r2SCAN+U predicts that CdNi(SO4)2 in P-3m1 has a total spin moment of 0.00 μB per formula unit.
DFT-LDA gives MnCoSi in Pnma (remark: doubtful) a magnetic moment of 2.20 μB per formula unit.
r²SCAN gives Ag3VTe4 in P-43m a total magnetic moment of 0.00 μB/formula unit.
r2SCAN+U gives Rb2GaCrF6 in Fm-3m a magnetic moment of 0.00 μB per formula unit.
r²SCAN predicts that Ni5CuGe2 in I4/mmm has a net magnetic moment per formula unit of 0.00 μB.
GGA-PBE gives OsGa in Pm-3m a magnetic moment of 0.00 μB/formula unit.
r²SCAN predicts that Mg3Ni2 in P4_132 has a total magnetic moment of 0.00 μB/formula unit.
revPBE+D3 predicts that Ru2VSi in Fm-3m (remark: in its own antiferromagnetic order) has a total spin moment per formula unit of 0.00 μB.
r2SCAN+rVV10 predicts that Sc2PbB3 in P-3m1 has a total magnetic moment per formula unit of 0.00 μB.
r²SCAN predicts that Sr3Hf2O7 in Ccce has a net magnetic moment of 0.00 μB per formula unit.
r2SCAN+rVV10 gives InPa2Se6 in C2/m a magnetic moment per formula unit of 0.00 μB.
r²SCAN predicts that Mn2PdRhTe2 in P-4m2 has a magnetic moment of 9.05 μB/formula unit.
HSE predicts that Ga3AlO6 in Cm has a total spin moment of 0.00 μB per formula unit.
r2SCAN+rVV10 predicts that Ni4Bi2S in P-1 (remark: the magnetic order is undecided) has a net magnetic moment of 1.18 μB per formula unit.
r²SCAN predicts that hexagonal caesium magnesium chloride in P6_3/mmc has a magnetic moment of 0.00 μB per formula unit.
r2SCAN+rVV10 predicts that Th3OsTe2 in C2/m has a magnetic moment of 0.00 μB/formula unit.
r²SCAN gives WMo2Ni3Pd3 in Pbcm a net magnetic moment per formula unit of 0.00 μB.
r2SCAN+rVV10 predicts that LaGa2P3 in Imm2 has a net moment of 0.00 μB/formula unit.
GGA-PBEsol predicts that SrCdRuO4 in I4mm (remark: doubtful) has a magnetic moment per formula unit of 0.18 μB.
r²SCAN predicts that Sc2IrO6 in P4_2/mnm has a total magnetic moment of 0.00 μB per formula unit.
r²SCAN predicts that Hf2TaSi2 in P4/mbm has a total spin moment of 0.00 μB per formula unit.
r2SCAN+rVV10 gives KMnTe2 in I-4m2 a magnetic moment of 4.0 μB per formula unit.
r²SCAN predicts that BaNi2Rh in R3m has a total magnetic moment of 0.00 μB per formula unit.
r2SCAN+U predicts that Mg2MnO2(BO3) in Pbam has a net moment of 0.00 μB/formula unit.